DFT results

tetragonal Y2Mg2Ru intermetallic (space group I4/mmm) by r2SCAN -> resistivity at 300 K (a) 14 μΩ cm, resistivity at 300 K (c) 9.4 μΩ cm
MnGa2 (space group P4/mmm) by PBEsol -> resistivity at 300 K (a) 25 μΩ cm, resistivity at 300 K (c) 34 μΩ cm
tetragonal LaOs2Si2 (lanthanum osmium silicide) (space group I4/mmm) by r2SCAN -> resistivity at 300 K (a) 28 μΩ cm, resistivity at 300 K (c) 11 μΩ cm
tetragonal ZrIn3 intermetallic (space group I4/mmm) by r2SCAN -> resistivity at 300 K (a) 14 μΩ cm, resistivity at 300 K (c) 15 μΩ cm
hexagonal SnNbS2 (tin niobium sulfide) (space group P63/mmc) by r2SCAN -> resistivity at 300 K (a) 26 μΩ cm, resistivity at 300 K (c) 78 μΩ cm
ScZr2N3 (space group Immm) by r2SCAN -> resistivity at 300 K (a) 12 μΩ cm, resistivity at 300 K (b) 12 μΩ cm, resistivity at 300 K (c) 16 μΩ cm